DFT (r2SCAN) predicts that GaB2N2P (I-4m2) has a formation energy from the elements of -0.40 eV per atom.
DFT (r2SCAN) gives RaBOF3 (P21/c) a formation energy from the elements of -3.52 eV per atom.
DFT (LDA) gives titanium(IV) bromide (TiBr4) (Pa-3) a formation energy from the elements of -1.12 eV per atom. Experiment gives it a formation enthalpy of -155 kcal/mol (298 K).
DFT (r2SCAN) predicts that TiTaC2 (R-3m) has a formation energy from the elements of -0.89 eV per atom.